Zn2ScSbS5O (No. 1)
functional: r2SCAN+rVV10
ΔE_mix vs. R3 ScZn2SbO6 and R3 ScZn2SbS6: 24.20 meV/atom

MnNaRbCl4 (No. 11)
functional: r2SCAN+U+rVV10
Curie–Weiss temperature: -6.0 K

TlRb4Br5 (No. 79)
functional: MACE-MPA-0 (machine-learned potential)
formation energy: -1.72 eV per atom

PdSr2Si (No. 160)
functional: r2SCAN+rVV10
CIE L*: 76
CIE 1976 a* coordinate: 11
yellowness (b*): 8
chroma C*: 13